When Fe3Rh4 (space group #139) is calculated with DFT (r2SCAN), the stiffness coefficient c11 is 291 GPa, the stiffness coefficient c12 is 153 GPa, the stiffness coefficient c13 is 186 GPa, the stiffness coefficient c33 is 281 GPa, the stiffness coefficient c44 is 127 GPa and the stiffness coefficient c66 is 120 GPa.
We ran SG4 on ordered BeSe0.5Te0.5 (space group #115) and found that its atomic volume is 19 Å³ per atom.
When TlCaTiBr6 (space group #15) is calculated with r2SCAN+U+rVV10, the site-resolved magnetic moment (Ti) is 0.89 Bohr magnetons.
We ran r2SCAN+U on SmCrTeO6 (space group P-31c) and found that its shear modulus is 74.0 GPa, its Young's modulus is 192 GPa, its Poisson's ratio ν is 0.30, its mass per unit volume is 6.17 g/cm^3, its bulk modulus is 155 GPa and its elastic anisotropy (universal index) is 0.63.
We ran HSE12s on SnSSe (space group Cc) and found that its computed smallest direct gap is 2.568 eV.
We ran PBEsol+SOC on Sc2MnAuC (space group P4/mmm) (remark: not the ground state; doubtful) and found that its highest spin moment of any atom is 1.340 Bohr magnetons.
We ran DFT (r2SCAN) on SrAu9Al2 (space group #141) and found that its CIE L* is 90, its CIE a* is -1, its colour coordinate b* is 16 and its C* (CIELAB color) is 16.
We ran HSE06 + spin-orbit coupling on Si0.03125Ge0.96875/ZnSe0.8125Te0.1875 on GaAs(110) and found that its valence-band offset (Si0.03125Ge0.96875 minus ZnSe0.8125Te0.1875) is 1.161 eV, its computed energy gap of Si0.03125Ge0.96875 is 0.720 eV and its computed energy gap of ZnSe0.8125Te0.1875 is 2.020 eV.
When amorphous Nd0.6Hf0.4O1.7 on GaN is calculated with r2SCAN with hybrid band edges (remark: a learned potential made the glass; 4f levels left out), the valence band offset (barrier for holes) is 0.808 eV.
When C14H14CuN4O6 (space group #2) is calculated with r2SCAN+rVV10, the stiffness coefficient c45 is -1.6 GPa, the stiffness coefficient c46 is -3.1 GPa and the stiffness coefficient c56 is -2.4 GPa.
We ran optB88-vdW on V2CoNiSi2 (space group #115) (-0.5% biaxial strain in the (001) plane) (remark: doubtful) and found that its near-E_F spin polarization is 36.84 %.
We ran r2SCAN+rVV10 on La6PTe3S2 (space group #12) and found that its bare conduction-electron plasma energy E_p is 2.58 eV, its lowest principal unscreened plasma frequency is 1.76 eV, its lowest plasmon frequency is 1.88 eV, its energy width of the transparent range above the plasmon is 0.00 eV, its fraction of incident sunlight absorbed by an opaque specimen is 55 % and its daylight transmission at 10 nm thickness is 75 %.
We ran DFT (r2SCAN) on Sc3Pt4Ga4 (space group Immm) and found that its bandwidth of hyperbolic dispersion is 0.00 eV and its mean imaginary part of the interband dielectric function from 800 to 2500 nm is 45.
When MgCd4S2Se3 (space group Imm2) (+3% biaxial strain in the (001) plane) is calculated with PET-OMat-S (machine-learned potential), the atomic volume is 28 Å³ per atom.
We ran Boltzmann equation in PET-MAD, on a structure that the potential relaxed and DFT didn't on CaScHf2Ni2CuSn2Sb2 (space group #160) (temperature: 300) and found that its mean lattice thermal conductivity κ_L at 300 K (BTE, machine learning potential) is 4.02 W m⁻¹ K⁻¹, its lattice contribution to the thermal conductivity at 300 K, maximum over all directions (Boltzmann transport, machine-learnt potential) is 5.02 W m⁻¹ K⁻¹, its lattice thermal conductivity along the least conductive direction at 300 K (BTE, machine-learned potential) is 2.03 W m⁻¹ K⁻¹, its max/min LTC anisotropy at 300 K (MLIP-BTE) is 2.47, its average lattice thermal conductivity without isotope scattering at 300 K from the Boltzmann transport equation with a machine-learned interatomic potential is 4.06 W m⁻¹ K⁻¹ and its average fractional linewidth Γ/ω at T = 300 K from the phonon BTE with an ML potential is 0.95 %.
We ran DFT (r2SCAN) on NaYMgWO6 (space group #4) and found that its computed E_g^dir is 4.05 eV and its computed E_g^SOC is 3.91 eV.